- CuCo₂F₆ [P4₂/mnm, tetragonal]: r2SCAN+U largest spin moment within a sphere 2.61 μB, mean spin splitting in the top 1 eV of filled states 0.044 eV, mean spin splitting in the bottom 1 eV of empty states 0.077 eV, best other order less best altermagnet 4.4 meV per magnetic atom